We ran r2SCAN + SOC on tetragonal Ta2FeRh [P4/mmm, #123] and found that its magnetic anisotropy constant is 3.82 MJ/m³ and its magnetic anisotropy energy is 1.4 meV per magnetic atom.